Calculated properties

Dy2B4C (Immm) by r2SCAN+SOC (remark: The undoped crystal's own electrons and holes change the coefficient by 10 μV/K or more up to 10²¹ per cm³ at 300 K, up to 10²¹ at 600 K and up to 10²¹ at 900 K, and the second set's often at heavier doping and lower temperature too. Those values, of which some even have their sign reversed, hang on the overlap, and on giving electrons and holes the same relaxation time. r2SCAN can close a real gap) -> ratio of electrical conductivity to relaxation time at 300 K without doping 400 ×10¹⁸ per Ω m s, ratio of electrical conductivity to relaxation time at 600 K without doping 400 ×10¹⁸ per Ω m s, ratio of electrical conductivity to relaxation time at 900 K without doping 400 ×10¹⁸ per Ω m s
LaNiGe (P-6m2) by PET-OMat-S (machine-learned potential) -> lowest Γ-point phonon frequency excluding acoustic modes (imaginary reported as negative) 102.2 cm⁻¹